First-principles data

WI2F6 in C2/m, no. 12 by r2SCAN → hyperbolic bandwidth 1.68 eV, C*ab 29, lightness index L* 36, a* value 29, color coordinate b* -5, solar absorptance of a flat surface 74 %
CoSc3C4 in Immm, no. 71 by r2SCAN → hyperbolic bandwidth 0.37 eV, C*ab 4, lightness index L* 73, a* value 0.00, color coordinate b* 4, lowest principal plasma energy 1.34 eV
Au3Cs in P-62m, no. 189 by r2SCAN → hyperbolic bandwidth 1.87 eV, C*ab 3, lightness index L* 75, a* value -1, color coordinate b* 2, lowest principal plasma energy 2.22 eV
CdBa in Pm-3m, no. 221 by r2SCAN → hyperbolic bandwidth 0.00 eV, C*ab 8, lightness index L* 81, a* value -8, color coordinate b* -2, lowest principal plasma energy 4.60 eV
LiYAu2 in Fm-3m by r2SCAN → hyperbolic bandwidth 0.00 eV, C*ab 16, lightness index L* 80, a* value -7, color coordinate b* 14, lowest principal plasma energy 6.47 eV
IrY5Te4 in R-3m, no. 166 by r²SCAN+rVV10 → hyperbolic bandwidth 0.00 eV, C*ab 7, lightness index L* 56, a* value 0.00, color coordinate b* -7, lowest principal plasma energy 2.21 eV
BaKPo3 in Cmcm, no. 63 by r²SCAN+rVV10 → hyperbolic bandwidth 2.89 eV, C*ab 6, lightness index L* 70, a* value -3, color coordinate b* 5, lowest principal plasma energy 0.43 eV
CuScAs2 in P4/nmm, no. 129 by r²SCAN+rVV10 → hyperbolic bandwidth 0.53 eV, C*ab 3, lightness index L* 76, a* value 3, color coordinate b* 1, lowest principal plasma energy 1.69 eV
Zn2Pt8Mg7Ge8 in R3m, no. 160 by r2SCAN → hyperbolic bandwidth 0.00 eV, C*ab 24, lightness index L* 81, a* value 5, color coordinate b* 24, lowest principal plasma energy 4.43 eV
PbHgPd2 in Fm-3m, no. 225 by r2SCAN → hyperbolic bandwidth 0.00 eV, C*ab 9, lightness index L* 81, a* value 1, color coordinate b* 9, lowest principal plasma energy 6.48 eV
IrRhO4 in P2/c, no. 13 by r2SCAN → hyperbolic bandwidth 0.00 eV, C*ab 7, lightness index L* 64, a* value -2, color coordinate b* 6, lowest principal plasma energy 0.98 eV
Ga2Y in P6/mmm, no. 191 by r2SCAN → hyperbolic bandwidth 0.00 eV, C*ab 4, lightness index L* 74, a* value -2, color coordinate b* 4, lowest principal plasma energy 4.18 eV